Crystal  Space group  System  Theory  Remark  Result
amorphous O60Si20Ca10Mg10  -  Fe atom occupying a Mg site (Fe_Mg), average over sites, Fermi level at the valence band maximum, μ_Fe from bcc Fe and μ_Mg from hcp Mg  r2SCAN  the same calculation in HSE06 failed its lab check; a learned potential made the glass  formation energy (charge +2) 1.94 eV; formation energy (charge +1) 1.69 eV; formation energy (charge 0) 3.52 eV; formation energy (charge -1) 7.67 eV
SrCrIrO6  P312  -  r2SCAN+U and HSE06  -  largest shear thickness coupling k2 0.6 %; largest clamped film e31f 0.35 C/m²; largest harvesting figure 0.91 GPa
Ba2ScZn3Sn4  P-4m2  -  r2SCAN  -  energy of formation -0.53 eV per atom
monoclinic HfO2  -  Br_i diffusion, +1 charge state  RPA+ on HSE06's orbitals  this method missed its lab check  migration barrier (within the (1 0 0) plane) 1.78 eV
WMoS8  Amm2  -  vdW-DF-cx  -  volume 20.2 Å³ per atom
GaAs  -  Ta at an interstitial site (Ta_i)  r2SCAN with HSE06 band edges  -  zero phonon line (hole capture at charge +1) 0.80 eV; relaxation energy (hole capture at charge +1) 0.22 eV; mean phonon energy (hole capture at charge +1) 22 meV; lower bound on the Huang Rhys factor (hole capture at charge +1) 10.3; classical barrier to nonradiative capture (hole capture at charge +1) 0.37 eV; emission peak if radiative (hole capture at charge +1) 0.58 eV
Pt12Si5  I4/m  -  r2SCAN  -  interband ε2 (0.5 eV) 62; interband ε2 (0.75 eV) 34; interband ε2 (1 eV) 28; interband ε2 (1.25 eV) 28; interband ε2 (1.5 eV) 32; interband ε2 (2 eV) 22
KNa2PrCl6  R3  -  r2SCAN+rVV10  4f levels left out  energy above hull 63 meV/atom; density 2.57 g/cm³